Calculated properties

formula; space group; functional; remark; magnetic moment per formula unit [μB]
HgSe4Zn3; P-43m, No. 215; r2SCAN; -; 0.00
Ca4BiO(BO3)3; Cm; r2SCAN; -; 0.00
hexagonal FeGe; P6/mmm, No. 191; RPBE; other calculations of this phase find no net moment; 1.31
AgSnTe2; R-3m, No. 166; r2SCAN; -; 0.00